TiV3 [P4/nmm, tetragonal] was studied in PBEsol, where its cell volume V equals 110.9 Å³ and its number of formula units Z equals 2. Within HSE06, Ag3Ga3SiS8 [P-4, tetragonal] is found to have a cell volume V of 330.9 Å³ and a number of atoms in the cell of 15. Within HSE06, NbIrRhPt [Pmmm, orthorhombic] is found to have a cell volume V of 58.88 Å³ and a number of atoms in the cell of 4. Mg6Ir11B6 [Pmmm, orthorhombic] was studied in r²SCAN, where its cell volume V equals 291.2 Å³, its number of atoms in the cell equals 23 and its volume per atom equals 12.66 Å³. Within PBEsol, CrFeN2 [P-4m2, tetragonal] is found to have a cell volume V (4 atoms) of 38.10 Å³. Sr2ZrPbO6 [Pm, monoclinic] was studied in PBEsol, where its cell volume V (Z = 1) equals 188.2 Å³. Within HSEsol, RhCo2Sn [P4/mmm] is found to have a cell volume V of 55.68 Å³ and a number of formula units Z of 1. Within rev-vdW-DF2, spinel cadmium thiochromite is found to have a cell volume V of 1076 Å³ and a number of atoms in the cell of 56. Mg2HfTiN4 [P2/m, monoclinic] was studied in LDA, where its cell volume V (8 atoms) equals 81.09 Å³ and its volume per atom equals 10.14 Å³. molybdenum monoarsenide (MoAs) [I41md, tetragonal] was studied in r²SCAN, where its cell volume V equals 129.5 Å³ and its number of formula units Z equals 4. KMg4P3 [R-3m, rhombohedral] was studied in PBEsol, where its cell volume V (hexagonal axes) equals 550.6 Å³, its number of formula units Z equals 3 and its volume per atom equals 22.94 Å³. Within HSE06, GaAl4N3As2 [R3m, rhombohedral] is found to have a cell volume V (hexagonal axes, 30 atoms) of 455.7 Å³ and a volume per atom of 15.19 Å³.